Compound; Symmetry; Functional; Remark; Total magnetic moment per atom [μ_B/atom]
CaNbO2N; Cc; r2SCAN meta-GGA; -; 0.00
Mn₂Fe₃Co₄B₂; Cmmm; DFT (PBE); -; 1.70
Ac₂AlTiO₆; R3̄; r2SCAN+U; the magnetic order is undecided; 0.10
KHgAsO₄; Fdd2; r2SCAN meta-GGA; -; 0.00